Calculated properties

monoclinic Tl₂AgPu₃O₁₂ in C2/m
functional: DFT (r2SCAN)
magnetic moment: 0.06 Bohr magnetons per atom

tetragonal Co₂Sc₃B₂N₃ in I4/mmm
functional: DFT (r2SCAN)
average Bader volume of Co: 10.9 Å^3
average Bader volume of Sc: 9.0 Å^3
average Bader volume of B: 6.2 Å^3
average Bader volume of N: 13.8 Å^3

Co2RhGa3 in P4/mmm
functional: DFT (r2SCAN)
Co 3d contribution to N(E_F) in states per eV per Co atom: 0.39
Rh 4d contribution to N(E_F) in states per eV per Rh atom: 0.20
Ga 4s contribution to N(E_F) in states per eV per Ga atom: 0.013
Ga 4p contribution to N(E_F) in states per eV per Ga atom: 0.10

orthorhombic Zn₂IBr₃ in Pmm2
functional: r²SCAN+rVV10 shifted to the HSE06 gap
direct absorption onset at α = 1 μm⁻¹: 3.88 eV
computed absorption edge offset above E_g: 0.87 eV
direct absorption onset at α = 10 μm⁻¹: 5.09 eV
direct-transition absorption coefficient α(589 nm): 0.00 per μm
ideal solar conversion efficiency of a 0.5 micron thick PV cell without phonon-assisted absorption: 0.7 %

K5AgO2S in P4/mmm, S vacancy
functional: r²SCAN+rVV10 with HSE06 band edges
remark: further charges may be stable
(2+/1+) charge transition level above the VBM: 1.22 eV
(2+/1+) charge transition level below the CBM: 1.72 eV
(1+/0) charge transition level above the VBM: 2.12 eV
(1+/0) charge transition level below the CBM: 0.81 eV

rhombohedral PaNI in R3̄m
functional: r²SCAN+rVV10
m_e* in the ab plane: 3.7 m_e
conduction-band effective mass along c: 22 m_e

1T-ZrTe₂ in P3̄m1, -1% uniaxial strain parallel to [112̄0]
functional: r²SCAN+D3(BJ)
average transverse strain: 0.200 %

ZnSeO4 in Cmcm, at 600 K
functional: DFT (r2SCAN)
cubic anharmonicity of the forces at classical thermal amplitudes as a percentage of the harmonic term: 21
four-phonon share of heat-carrying phonon scattering in per cent: 19
off-diagonal contribution to lattice thermal conductivity in percent: 24

orthorhombic BiMnCr₂O₈ in Cmmm
functional: r²SCAN+U
computed band gap: 0.00 eV

rhombohedral In₄BNP₄ in R3m
functional: PET-OMat-S (machine-learned potential)
ΔE_f: 0.09 eV/atom

orthorhombic PbSnO₄ in Cmmm
functional: derived from the RPA on formation and cohesion (on r²SCAN's orbitals)
random-phase approximation (RPA) formation energy E_f normalized per O atom: -2.15 eV

hexagonal IrNb₃Te₆ in P6₃22
functional: DFT (r2SCAN)
principal component of the electric field gradient at the tellurium site: 22.6 ×10²¹ V/m²
η_Q(Te): 0.28